a photodiode's simulation (drift-diffusion, with HSE06's gap and AMSET on r2SCAN's bands) predicts that the lutetium aluminum carbide LuAl3C3 (P6_3/mmc) (remark: for evenly absorbed light, since the calculation absorbs none) has a bandwidth (BW) as a photodiode of 4.97 GHz and a saturation photocurrent density of 4287.0 A/cm².